First-principles data

| crystal | space group | theory | result |
|---|---|---|---|
| tetragonal lithium barium nitride Li4BaN2 | #141 | DFT (PBE) | cell volume 421.5 Å³; number of atoms in the cell 28 |
| monoclinic bismuth ruthenium selenide BiRuSe | #14 | r2SCAN+rVV10 | unit-cell volume 251.4 Å³; number of atoms in the cell 12 |